DFT results

Hf6CoZn2 [P-62m]
functional: DFT-r2SCAN
energy above hull: 55 meV/atom
cohesive energy: 5.26 eV/atom
states at Fermi level: 1.08 per eV per atom
unenhanced Sommerfeld coefficient: 22.95 mJ/(mol K²)
density: 12.24 g/cm³
formation energy with spin-orbit coupling: -0.176 eV/atom

CuAu$_2$Zn$_6$ [Immm, No. 71]
functional: DFT-r2SCAN
energy above hull: 66 meV/atom
cohesive energy: 2.28 eV/atom
states at Fermi level: 0.29 per eV per atom
unenhanced Sommerfeld coefficient: 6.12 mJ/(mol K²)
density: 9.95 g/cm³
formation energy with spin-orbit coupling: -0.116 eV/atom

SrGaTeO$_6$ [P$\bar{3}$1c, No. 163]
functional: DFT-r2SCAN
energy above hull: 122 meV/atom
cohesive energy: 4.43 eV/atom
states at Fermi level: 0.86 per eV per atom
unenhanced Sommerfeld coefficient: 18.36 mJ/(mol K²)
density: 5.07 g/cm³
formation energy with spin-orbit coupling: -1.760 eV/atom

Ca$_2$MgPd$_4$Sb$_3$ [P$\bar{4}$m2, No. 115]
functional: DFT-r2SCAN
energy above hull: 46 meV/atom
cohesive energy: 3.80 eV/atom
states at Fermi level: 0.42 per eV per atom
unenhanced Sommerfeld coefficient: 9.9 mJ/(mol K²)
density: 6.82 g/cm³
formation energy with spin-orbit coupling: -0.808 eV/atom

Ba$_{12}$P$_6$N [R$\bar{3}$, No. 148]
functional: r2SCAN+rVV10
energy above hull: 69 meV/atom
cohesive energy: 3.81 eV/atom
states at Fermi level: 0.39 per eV per atom
unenhanced Sommerfeld coefficient: 17.7 mJ/(mol K²)
density: 4.29 g/cm³

Y$_3$Pt$_{12}$Ga [P4/mmm, No. 123]
functional: DFT-r2SCAN
energy above hull: 10 meV/atom
cohesive energy: 6.11 eV/atom
states at Fermi level: 0.67 per eV per atom
unenhanced Sommerfeld coefficient: 25.4 mJ/(mol K²)
density: 16.7 g/cm³
formation energy with spin-orbit coupling: -0.859 eV/atom

Ba$_2$SnBiAs [P2$_1$/m, No. 11]
functional: r2SCAN+rVV10
energy above hull: 51 meV/atom
cohesive energy: 3.67 eV/atom
states at Fermi level: 0.08 per eV per atom
unenhanced Sommerfeld coefficient: 0.95 mJ/(mol K²)
density: 5.73 g/cm³
formation energy with spin-orbit coupling: -0.959 eV/atom

SrPt2Ge2 [I4/mmm]
functional: DFT-r2SCAN
energy above hull: 33 meV/atom
cohesive energy: 5.01 eV/atom
states at Fermi level: 0.47 per eV per atom
unenhanced Sommerfeld coefficient: 5.50 mJ/(mol K²)
density: 10.41 g/cm³
formation energy with spin-orbit coupling: -0.802 eV/atom

YIrGe$_2$ [Immm, No. 71]
functional: DFT-r2SCAN
energy above hull: 0.0 meV/atom
cohesive energy: 5.63 eV/atom
states at Fermi level: 0.29 per eV per atom
unenhanced Sommerfeld coefficient: 2.72 mJ/(mol K²)
density: 9.34 g/cm³
formation energy with spin-orbit coupling: -0.869 eV/atom

FeNi$_4$Pd [C2/m, No. 12]
functional: DFT-r2SCAN
energy above hull: 51 meV/atom
cohesive energy: 4.61 eV/atom
states at Fermi level: 0.69 per eV per atom
unenhanced Sommerfeld coefficient: 9.72 mJ/(mol K²)
density: 9.52 g/cm³

Ti$_3$Ru$_4$Al [R$\bar{3}$m, No. 166]
functional: DFT-r2SCAN
energy above hull: 7 meV/atom
cohesive energy: 6.21 eV/atom
states at Fermi level: 0.50 per eV per atom
unenhanced Sommerfeld coefficient: 9.36 mJ/(mol K²)
density: 8.45 g/cm³

PtZn$_7$ [Fm$\bar{3}$m, No. 225]
functional: DFT-r2SCAN
energy above hull: 69 meV/atom
cohesive energy: 2.18 eV/atom
states at Fermi level: 0.21 per eV per atom
unenhanced Sommerfeld coefficient: 4.00 mJ/(mol K²)
density: 9.69 g/cm³
formation energy with spin-orbit coupling: -0.171 eV/atom